Calculated properties

crystal, symmetry, method, result
B2 TiIr, -, r²SCAN+rVV10, volume of the unit cell 29.62 Å³; number of atoms in the cell 2
InAlS2 (indium aluminum sulfide), R-3m, optB88-vdW, volume of the unit cell (hexagonal axes) 256.1 Å³; number of formula units Z 3
Mg2Pt3O8, R-3m, r²SCAN, "volume of the unit cell (hexagonal axes, Z = 3) 461.0 Å³"
ScI3, P-31m, LDA, volume of the unit cell 278.4 Å³; number of atoms in the cell 8
KAgFe2Br8 (potassium silver iron bromide), P-3, r²SCAN+U+rVV10, volume of the unit cell (Z = 1) 367.2 Å³
In6PAs3Sb2, P3m1, GAM, volume of the unit cell 391.6 Å³; number of atoms in the cell 12
Na5InF8 (sodium indium fluoride), R-3m, LDA, "volume of the unit cell (hexagonal axes, Z = 3) 584.9 Å³; volume per atom 13.93 Å³"
stannite Cu2HgGeTe4, I-42m, r²SCAN+rVV10, volume of the unit cell (Z = 2) 450.7 Å³